First-principles data

Within DFT (r2SCAN), Cs3Au3Sb2 (space group I-43m, #217) is found to have a cell volume (Z = 4) of 1172 Å³.
HfTi2Cr3Ge3 (space group Amm2, #38) was studied in DFT (r2SCAN), where its volume of the unit cell equals 279.9 Å³ and its number of atoms in the cell equals 18.